Simulation summary

Compound & Space group & Method & Least vertical distance from the electrons' band to the next, near its edge, in HSE06, up to 5 eV [eV] \\
\hline
Sr2GaTaO6 & I4/m & DFT-HSE06 & 0.04 \\
monoclinic Be2Sn2AsP3 & C2 & DFT-HSE06 & 0.05 \\